DFT results

compound, space group, system, theory, remark, ΔE‡_diss from H2O(g) (r²SCAN) [eV], activation barrier Ea for H2O(ads) dissociation calculated with the r2SCAN functional [eV], "ETS(H2O dissociation, r²SCAN) [eV]"
Nb6AgBi, Cmcm, (010)-oriented surface, r²SCAN, "on (010), O next to Ag, H to Ag and Nb", 1.74, 2.05, 1.74